{"formula": "tetragonal Al2MoTi3", "sg": "P4/mmm", "xc": "DFT-PBEsol", "cell volume V (Z = 1) [Å³]": 94.45}
{"formula": "monoclinic PbSe4Sn2Zn", "sg": "Cm", "xc": "PBEsol0+SOC", "cell volume V (Z = 2) [Å³]": 433.9}